Computed values

Formula  Symmetry  Case  experiment  Theory  Remark  Calculated band gap [eV]
Cs2NaGa3F12  No. 166  -  -  HSE  -  8.0
Cd4Co  I4/m  +0.75% biaxial strain in the (001) plane  -  r²SCAN  -  0.0
Ba6S5Te  C2/m  -  -  r²SCAN  -  2.3
Bi2Al4O9  Pbam  -  -  r²SCAN0  -  5.2
α-Bi2O2(SeO3)  Aem2  -  -  r²SCAN  -  3.4
Hf3Sn2O8  No. 14  -  -  HSE  -  1.8
Er4CuS3  No. 65  -  -  r²SCAN  4f levels left out  0.0
Mo5Ge3  No. 140  under uniaxial strain of -1.5% in the [001] direction  unstrained Mo5Ge3 (I4/mcm): band gap = 0 eV (metallic, no gap)  HISS  -  0.0
Rb2AcBiS4  P2/m  at 2 GPa  -  DD-RSH-CAM  -  3.1
BaAg3Sb2  No. 12  (110) facet, t_film = 13.2 Å  -  GGA-PBEsol  -  0.0
Au7Cu  Cmmm  -  -  HSE  doubtful: it relaxed to a cell whose proportions differ from the given one's by over 8%  0.0
SnZnSe2  No. 122  -  -  PBEsol0  -  1.6